DFT results

MgCd₂Se₃ in Cmc2₁; DFT (PBEsol); formation energy from the elements -0.8 eV/atom
SnInO₄ in I-4m2; MACE-MPA-0 (machine-learned potential); formation energy from the elements -1.4 eV/atom